According to DFT-r2SCAN, YPd15In4 (space group P4/mmm) has a ρλ along the worst axis of 27.9 ×10⁻¹⁶ Ω m².
According to DFT-r2SCAN, tetragonal ZrAl₂Si (space group I4̄m2) has a ρλ along the worst axis of 45.8 ×10⁻¹⁶ Ω m².
At the DFT-r2SCAN level, tetragonal Ca₂Pd₅InGe₂ (space group P4/mbm) shows a ρλ along the worst axis of 27.1 ×10⁻¹⁶ Ω m².
According to DFT-r2SCAN, tetragonal Ru₂NbSn (space group I4/mmm) has a ρλ along the worst axis of 37.6 ×10⁻¹⁶ Ω m².
At the DFT-r2SCAN level, orthorhombic SrRhZn (space group Pnma) shows a ρλ along the worst axis of 28.4 ×10⁻¹⁶ Ω m².
At the DFT-r2SCAN level, tetragonal MgTiZn₂ (space group P4/mmm) shows a ρλ along the worst axis of 18.3 ×10⁻¹⁶ Ω m² and a spin polarization of the current of -37 %.
According to DFT-r2SCAN, orthorhombic BaAgAu₁₀ (space group Pmmm) has a ρλ along the worst axis of 25.6 ×10⁻¹⁶ Ω m².
According to DFT-r2SCAN, Y4Pd3 (space group R-3m) has a ρλ along the worst axis of 15.4 ×10⁻¹⁶ Ω m².
According to DFT-r2SCAN, Sr2MgPt4Al3 (space group P-4m2) has a ρλ along the worst axis of 23.3 ×10⁻¹⁶ Ω m².
At the DFT-r2SCAN level, tetragonal Ni₉AlAs₂ (space group P4/mmm) shows a ρλ along the worst axis of 32.5 ×10⁻¹⁶ Ω m².
According to DFT-r2SCAN, tetragonal Nb₅Ru₁₀AlB₄ (space group P4/m) has a ρλ along the worst axis of 52.1 ×10⁻¹⁶ Ω m².
At the DFT-r2SCAN level, monoclinic La₄Ni₂N (space group C2/m) shows a ρλ along the worst axis of 29.0 ×10⁻¹⁶ Ω m².